First-principles data

compound; symmetry; functional; result
orthorhombic Al2InP3; Imm2, no. 44; r2SCAN+rVV10; unit cell volume (Z = 2) 263.4 Å³
SrCaFe2O5; P212121; r2SCAN; "unit cell volume 464.4 Å³; number of formula units Z 4"